Formula & Symmetry & Functional & Reflectance (λ = 450 nm) [%] & Reflectance (λ = 550 nm) [%] & Reflectance (λ = 633 nm) [%] & Reflectance (λ = 650 nm) [%] \\
\hline
La-Sc-Pd compound La2ScPd9 & P4/mmm & r2SCAN meta-GGA & 53 & 52 & 50 & 50 \\